First-principles data

According to r²SCAN+rVV10, triclinic As4 Cu1 H10 O16 in P-1 has an elastic constant (C45) of -6.1 GPa, an elastic constant (C46) of -1.8 GPa and an elastic constant (C56) of 3.3 GPa.
At the r²SCAN+rVV10 level, triclinic Ag2 Cl8 Np1 Sr1 in P-1 shows an electron mass (at 6° from c) of 12 m_e.
At the r²SCAN+rVV10 level, monoclinic Pd1 Se4 Sn1 in P2/m shows an elastic constant (C11) of 26.9 GPa, an elastic constant (C12) of 25.0 GPa, an elastic constant (C13) of 27.7 GPa, an elastic constant (C22) of 130 GPa, an elastic constant (C23) of 38.5 GPa and an elastic constant (C33) of 135 GPa.
According to HSE06 hybrid DFT, rhombohedral Cd4 Mg1 Se2 Te3 in R3m has a calculated smallest direct gap of 1.226 eV.
According to DFT-LDA, tetragonal Ga1 Ni2 Ti1 in P4/mmm (under biaxial strain of -0.8% in the (001) plane) has a density of states within about 0.2 eV of the Fermi level of 0.823 states/eV per atom and a mean Fermi velocity of 2.780 10⁵ m/s.
At the r2SCAN meta-GGA level, monoclinic La1 S6 Sc3 in P21/m (calculated at 600 K) shows a lattice thermal conductivity within one 100 nm grain (a) of 1.0 W/(m K), a lattice thermal conductivity within one 100 nm grain (b) of 2.0 W/(m K) and a lattice thermal conductivity within one 100 nm grain (c) of 1.4 W/(m K).
At the r2SCAN meta-GGA level, monoclinic Ce1 La1 Li2 S4 in P2/m shows an energy above hull of 52 meV/atom, a cohesive energy of 4.93 eV/atom and a density of 3.81 g/cm³.
At the rVV10 level, monoclinic C16H10CdN4S4 in C2 shows a volume of 12.1 Å³/atom.
According to r²SCAN+rVV10, tetragonal Au1 K1 Se2 in P4/mbm (calculated at 300 K) has a median speed (heat carriers along the best direction) of 2.0 km/s and a median lifetime (heat carriers along the best direction) of 9.7 ps.
At the r2SCAN meta-GGA level, tetragonal zinc silicon nitride (ZnSiN2) in I-42d (calculated at 300 K) shows a frequency below which heat is carried in 100 nm grains (50%) of 114 cm-1 and a frequency below which heat is carried in 100 nm grains (90%) of 365 cm-1.
At the r²SCAN+U level, 21R hexagonal perovskite Ba7Ca2Mn5O20 shows a highest mode slope of 3.9 cm-1/GPa, a highest mode Gruneisen parameter of 0.42, a least Gruneisen parameter of modes from 50 cm-1 of 0.24 and a bulk modulus of 95 GPa.
According to r²SCAN+rVV10 shifted to the HSE06 gap, trigonal diarsenic triselenide (As2Se3) in P-3m1 has a calculated onset above band gap of 0.16 eV, an onset of direct absorption at 10 per μm of 1.32 eV, a direct absorption at 589 nm of 49 per μm and an efficiency of an ideal solar cell 0.5 μm thick by direct absorption of 26.1 %.